Computed values

1. Ba(H2Se)(SeH)2 in Pmc21: r²SCAN+rVV10 mean Bader charge on barium atoms 1.49 e, mean Bader charge on hydrogen atoms -0.04 e, mean Bader charge on selenium atoms -0.44 e
2. As<sub>2</sub>Ba<sub>2</sub>Cu in C2/m, no. 12: r²SCAN+rVV10 mean Bader charge on barium atoms 1.27 e, mean Bader charge on copper atoms -0.07 e, mean Bader charge on arsenic atoms -1.23 e
3. Ag<sub>5</sub>Cl<sub>8</sub>I in I-4m2, no. 119: r²SCAN+rVV10 mean Bader charge on silver atoms 0.60 e, mean Bader charge on iodine atoms 0.95 e, mean Bader charge on chlorine atoms -0.49 e
4. Y2Ni4AlGe3 in P-4m2: r²SCAN mean Bader charge on yttrium atoms 1.74 e, mean Bader charge on nickel atoms -0.87 e, mean Bader charge on aluminum atoms 1.57 e, mean Bader charge on germanium atoms -0.53 e
5. Pt7SnSb2 in I4/mmm: r²SCAN mean Bader charge on platinum atoms -0.46 e, mean Bader charge on tin atoms 1.23 e, mean Bader charge on antimony atoms 0.98 e
6. CuNi<sub>4</sub> in I4/m, no. 87: r²SCAN mean Bader charge on nickel atoms -0.01 e, mean Bader charge on copper atoms 0.02 e
7. BaSrCe2O6 in P21/m: r²SCAN mean Bader charge on barium atoms 1.56 e, mean Bader charge on strontium atoms 1.62 e, mean Bader charge on cerium atoms 2.32 e, mean Bader charge on oxygen atoms -1.30 e
8. Bi<sub>2</sub>Cs<sub>2</sub>S<sub>6</sub>Sn in C2/m, no. 12: r²SCAN+rVV10 mean Bader charge on cesium atoms 0.82 e, mean Bader charge on bismuth atoms 1.37 e, mean Bader charge on tin atoms 1.71 e, mean Bader charge on sulfur atoms -1.01 e